Calculated properties

crystal	space group	system	functional	result	experimental value
GeO2	C2, No. 5	-	r²SCAN	bulk over shear modulus 1.57; longitudinal sound speed 3.85 km/s; transverse sound speed 2.26 km/s; mean sound speed 2.50 km/s; Debye temperature 294 K; minimum lattice thermal conductivity 0.73 W/(m K)	GeO2 (amorphous): transverse speed of sound 2.21 km/s (290 K); GeO2 (rutile, P42/mnm): longitudinal speed of sound 8.56 km/s (293 K, Hill average of single-crystal elastic constants, ultrasonic pulse); GeO2 (tetragonal, P42/mnm): Debye temperature 870 K
alpha-BeCl2	-	O_{Cl} center	r²SCAN+rVV10 with HSE06 band edges	emission width at 300 K (electron capture at charge 0) 0.83 eV	-
Hg2SnGeP4	I-4	-	r²SCAN	volume 23.9 Å³/atom	-
CoZrHf	Ima2, No. 46	-	r²SCAN	elastic constant (C44) 43.6 GPa; elastic constant (C55) 36.2 GPa; elastic constant (C66) 35.8 GPa	-